Q: What does DFT-r2SCAN give for Y2PtAs2 [P63mc] (remark: metallic, and in good metals electrons carry most of the heat)?
A: The ratio of bulk modulus to shear modulus is 2.25, the vl is 4.52 km s⁻¹, the vt is 2.39 km s⁻¹, the mean acoustic wave velocity is 2.67 km s⁻¹, the θD is 283 K and the κ_min is 0.65 W/(m·K).

Q: What does DFT-r2SCAN give for Ca₂Ni₇GaP₃ [No. 119] (remark: metallic, and in good metals electrons carry most of the heat)?
A: The ratio of bulk modulus to shear modulus is 2.38, the vl is 6.02 km s⁻¹, the vt is 3.12 km s⁻¹, the mean acoustic wave velocity is 3.49 km s⁻¹, the θD is 434 K and the κ_min is 1.2 W/(m·K).

Q: What does DFT-r2SCAN give for ZrTaCu [No. 129] (remark: metallic, and in good metals electrons carry most of the heat)?
A: The ratio of bulk modulus to shear modulus is 2.69, the vl is 4.49 km s⁻¹, the vt is 2.24 km s⁻¹, the mean acoustic wave velocity is 2.51 km s⁻¹, the θD is 288 K and the κ_min is 0.74 W/(m·K).

Task: estimate the DFT-r2SCAN result for rorisite (CaClF) [P4/nmm].
Answer: ratio of bulk modulus to shear modulus 1.90, vl 5.59 km s⁻¹, vt 3.11 km s⁻¹, mean acoustic wave velocity 3.46 km s⁻¹, θD 400 K and κ_min 0.99 W/(m·K)